formula, space group, system, method, remark, result
diamond (C), -, substitutional indium dopant (InC), r²SCAN with HSE06 band edges, -, 0–0 transition energy for electron capture starting from charge state 0 3.46 eV; mean phonon energy of the q → q − 1 electron-capture transition with q = 0 137 meV
MgZn2Te3, Cc, "F on Te's site, site 4a at 0.37 0.41 0.11", r²SCAN+rVV10 with HSE06 band edges, -, "0–0 transition energy for electron capture starting from charge state 0 1.55 eV; reorganisation energy λ for electron capture by a centre of charge 0 1.54 eV; mean phonon energy of the q → q − 1 electron-capture transition with q = 0 11 meV; Huang–Rhys factor S (lower bound, electron capture, q = 0) 140.6; configuration-coordinate crossing-point barrier for electron capture by the 0 charge state 0.00 eV"
ordered ZnTe0.5Se0.5, R3m, hydrogen at an interstitial site (H_i), r²SCAN+rVV10 with HSE06 band edges, -, "0–0 transition energy for electron capture starting from charge state 0 1.20 eV; reorganisation energy λ for electron capture by a centre of charge 0 0.50 eV; mean phonon energy of the q → q − 1 electron-capture transition with q = 0 45 meV; Huang–Rhys factor S (lower bound, electron capture, q = 0) 11.0; configuration-coordinate crossing-point barrier for electron capture by the 0 charge state 0.24 eV; peak emission energy E_em for electron capture at charge 0 (if radiative) 0.70 eV"
RbZr2(PO4)3, R-3c, "substitutional carbon impurity at the oxygen site (CO), 36f site at (0.05, 0.21, 0.2)", r²SCAN with HSE06 band edges, further charges may be stable, no-phonon line energy for hole trapping by the defect in charge state -1 4.01 eV; relaxation energy for hole capture in charge state -1 1.25 eV; mean phonon energy of the q → q + 1 hole-capture transition with q = -1 81 meV; classical energy barrier for hole capture by multiphonon emission at charge -1 1.52 eV; PL band maximum ħω_max for radiative capture of a VBM hole in charge state -1 2.76 eV; full width at half maximum of the emission band at 300 K for hole capture at charge -1 0.78 eV
Sr3GeO5, P4/ncc, "oxygen vacancy (VO), multiplicity 4, Wyckoff letter c, fractional position 0.25, 0.25, 0.29", r²SCAN with HSE06 band edges, further charges may be stable, "no-phonon line energy for hole trapping by the defect in charge state +1 2.90 eV; relaxation energy for hole capture in charge state +1 1.09 eV; mean phonon energy of the q → q + 1 hole-capture transition with q = +1 40 meV; Huang–Rhys factor S (lower bound, hole capture, q = +1) 27.2; classical energy barrier for hole capture by multiphonon emission at charge +1 0.75 eV; PL band maximum ħω_max for radiative capture of a VBM hole in charge state +1 1.81 eV"
Ca3AsCl3, Pm-3m, interstitial Cl, r²SCAN+rVV10 with HSE06 band edges, further charges may be stable, "0–0 transition energy for electron capture starting from charge state 0 2.33 eV; reorganisation energy λ for electron capture by a centre of charge 0 0.66 eV; mean phonon energy of the q → q − 1 electron-capture transition with q = 0 27 meV; Huang–Rhys factor S (lower bound, electron capture, q = 0) 24.4; configuration-coordinate crossing-point barrier for electron capture by the 0 charge state 1.05 eV; peak emission energy E_em for electron capture at charge 0 (if radiative) 1.66 eV"
3R-WS2, R3m, "substitutional fluorine impurity at the sulfur site (FS), crystallographic site 3a located at 0, 0, 0.42", r²SCAN+rVV10 with HSE06 band edges, -, "0–0 transition energy for electron capture starting from charge state +1 0.82 eV; reorganisation energy λ for electron capture by a centre of charge +1 0.35 eV; mean phonon energy of the q → q − 1 electron-capture transition with q = +1 23 meV; Huang–Rhys factor S (lower bound, electron capture, q = +1) 15.5; configuration-coordinate crossing-point barrier for electron capture by the +1 charge state 0.15 eV; peak emission energy E_em for electron capture at charge +1 (if radiative) 0.46 eV"
cubic La2O3, Ia-3, O vacancy, r²SCAN with HSE06 band edges, -, "no-phonon line energy for hole trapping by the defect in charge state +1 2.97 eV; relaxation energy for hole capture in charge state +1 0.67 eV; mean phonon energy of the q → q + 1 hole-capture transition with q = +1 50 meV; Huang–Rhys factor S (lower bound, hole capture, q = +1) 13.3; classical energy barrier for hole capture by multiphonon emission at charge +1 1.99 eV; PL band maximum ħω_max for radiative capture of a VBM hole in charge state +1 2.30 eV"
V2O5, Cmcm, "F on O's site, site 8f at 0 0.04 0.12", r²SCAN+rVV10 with HSE06 band edges, -, no-phonon line energy for hole trapping by the defect in charge state 0 2.61 eV; relaxation energy for hole capture in charge state 0 0.44 eV; mean phonon energy of the q → q + 1 hole-capture transition with q = 0 86 meV; PL band maximum ħω_max for radiative capture of a VBM hole in charge state 0 2.17 eV
SrAs2O6, P-31m, N on O's site, r²SCAN with HSE06 band edges, -, "no-phonon line energy for hole trapping by the defect in charge state -1 3.12 eV; relaxation energy for hole capture in charge state -1 1.22 eV; mean phonon energy of the q → q + 1 hole-capture transition with q = -1 64 meV; Huang–Rhys factor S (lower bound, hole capture, q = -1) 19.2; classical energy barrier for hole capture by multiphonon emission at charge -1 0.73 eV; PL band maximum ħω_max for radiative capture of a VBM hole in charge state -1 1.89 eV"
BaDy2PdO5, P4/mbm, Pd on Ba's site, r²SCAN with HSE06 band edges, -, "0–0 transition energy for electron capture starting from charge state 0 2.61 eV; reorganisation energy λ for electron capture by a centre of charge 0 1.00 eV; mean phonon energy of the q → q − 1 electron-capture transition with q = 0 44 meV; Huang–Rhys factor S (lower bound, electron capture, q = 0) 22.7; peak emission energy E_em for electron capture at charge 0 (if radiative) 1.61 eV"
RuPS, P21/c, substitutional chlorine impurity at the sulfur site (ClS), r²SCAN with HSE06 band edges, -, "no-phonon line energy for hole trapping by the defect in charge state 0 0.78 eV; relaxation energy for hole capture in charge state 0 0.19 eV; mean phonon energy of the q → q + 1 hole-capture transition with q = 0 34 meV; Huang–Rhys factor S (lower bound, hole capture, q = 0) 5.6; classical energy barrier for hole capture by multiphonon emission at charge 0 0.45 eV; PL band maximum ħω_max for radiative capture of a VBM hole in charge state 0 0.59 eV"
Sr3Al3Ge2SbO14, P321, "substitutional fluorine impurity at the oxygen site (FO), 2d site at (1/3, 2/3, 0.82)", r²SCAN with HSE06 band edges, -, "no-phonon line energy for hole trapping by the defect in charge state -1 3.50 eV; relaxation energy for hole capture in charge state -1 1.74 eV; mean phonon energy of the q → q + 1 hole-capture transition with q = -1 48 meV; Huang–Rhys factor S (lower bound, hole capture, q = -1) 36.6; classical energy barrier for hole capture by multiphonon emission at charge -1 0.44 eV; PL band maximum ħω_max for radiative capture of a VBM hole in charge state -1 1.76 eV"
AuAsOS, P21, "sulfur antisite on the arsenic site (SAs), crystallographic site 2a located at 0.03, 0.75, 0.59", r²SCAN with HSE06 band edges, -, 0–0 transition energy for electron capture starting from charge state +1 1.44 eV; configuration-coordinate crossing-point barrier for electron capture by the +1 charge state 0.08 eV
Ca3AlN3, P21/c, aluminum vacancy (VAl), r²SCAN with HSE06 band edges, further charges may be stable, no-phonon line energy for hole trapping by the defect in charge state -1 1.91 eV; relaxation energy for hole capture in charge state -1 1.31 eV
wurtzite ZnTe, -, substitutional iodine impurity at the tellurium site (ITe), r²SCAN+rVV10 with HSE06 band edges, -, "no-phonon line energy for hole trapping by the defect in charge state -1 1.92 eV; relaxation energy for hole capture in charge state -1 0.40 eV; mean phonon energy of the q → q + 1 hole-capture transition with q = -1 12 meV; Huang–Rhys factor S (lower bound, hole capture, q = -1) 33.8; classical energy barrier for hole capture by multiphonon emission at charge -1 1.46 eV; PL band maximum ħω_max for radiative capture of a VBM hole in charge state -1 1.52 eV"
α-GeSe, Pnma, substitutional gallium impurity at the germanium site (GaGe), DD-RSH-CAM, -, "0–0 transition energy for electron capture starting from charge state 0 0.86 eV; reorganisation energy λ for electron capture by a centre of charge 0 0.36 eV; mean phonon energy of the q → q − 1 electron-capture transition with q = 0 20 meV; Huang–Rhys factor S (lower bound, electron capture, q = 0) 17.7; configuration-coordinate crossing-point barrier for electron capture by the 0 charge state 0.18 eV; peak emission energy E_em for electron capture at charge 0 (if radiative) 0.50 eV"
tetragonal PbTiO3, P4mm, interstitial Pb, HSE, further charges may be stable, 0–0 transition energy for electron capture starting from charge state +3 1.76 eV; reorganisation energy λ for electron capture by a centre of charge +3 0.48 eV; peak emission energy E_em for electron capture at charge +3 (if radiative) 1.28 eV; emission linewidth at 300 K for electron capture by the +3 charge state 0.50 eV
Cd2BeO3, Cmc21, oxygen interstitial (O_i), r²SCAN with HSE06 band edges, -, "0–0 transition energy for electron capture starting from charge state +1 1.36 eV; reorganisation energy λ for electron capture by a centre of charge +1 0.69 eV; mean phonon energy of the q → q − 1 electron-capture transition with q = +1 97 meV; Huang–Rhys factor S (lower bound, electron capture, q = +1) 7.2; configuration-coordinate crossing-point barrier for electron capture by the +1 charge state 0.16 eV; peak emission energy E_em for electron capture at charge +1 (if radiative) 0.67 eV"
rhombohedral AgBiSe2, R-3m, selenium vacancy (VSe), r²SCAN with HSE06 band edges, further charges may be stable, "no-phonon line energy for hole trapping by the defect in charge state +1 0.44 eV; relaxation energy for hole capture in charge state +1 0.29 eV; mean phonon energy of the q → q + 1 hole-capture transition with q = +1 12 meV; Huang–Rhys factor S (lower bound, hole capture, q = +1) 23.4; classical energy barrier for hole capture by multiphonon emission at charge +1 0.02 eV"
CeSiO4, I41/amd, Ce vacancy, r²SCAN with HSE06 band edges, -, 0–0 transition energy for electron capture starting from charge state 0 1.85 eV; configuration-coordinate crossing-point barrier for electron capture by the 0 charge state 0.17 eV
Ca3SbBO3, P63/mmc, substitutional fluorine impurity at the oxygen site (FO), r²SCAN with HSE06 band edges, further charges may be stable, "no-phonon line energy for hole trapping by the defect in charge state -1 2.28 eV; relaxation energy for hole capture in charge state -1 0.90 eV; mean phonon energy of the q → q + 1 hole-capture transition with q = -1 68 meV; Huang–Rhys factor S (lower bound, hole capture, q = -1) 13.2; classical energy barrier for hole capture by multiphonon emission at charge -1 0.53 eV; PL band maximum ħω_max for radiative capture of a VBM hole in charge state -1 1.38 eV"
MgAs2, I4122, Se on As's site, r²SCAN with HSE06 band edges, -, "no-phonon line energy for hole trapping by the defect in charge state 0 1.23 eV; relaxation energy for hole capture in charge state 0 0.54 eV; mean phonon energy of the q → q + 1 hole-capture transition with q = 0 13 meV; Huang–Rhys factor S (lower bound, hole capture, q = 0) 41.4; classical energy barrier for hole capture by multiphonon emission at charge 0 0.23 eV; PL band maximum ħω_max for radiative capture of a VBM hole in charge state 0 0.70 eV"
Co3InSnS2, R-3m, cobalt vacancy (VCo), r²SCAN with HSE06 band edges, further charges may be stable, "no-phonon line energy for hole trapping by the defect in charge state -1 0.40 eV; relaxation energy for hole capture in charge state -1 0.12 eV; mean phonon energy of the q → q + 1 hole-capture transition with q = -1 24 meV; Huang–Rhys factor S (lower bound, hole capture, q = -1) 4.8; classical energy barrier for hole capture by multiphonon emission at charge -1 0.17 eV; PL band maximum ħω_max for radiative capture of a VBM hole in charge state -1 0.28 eV"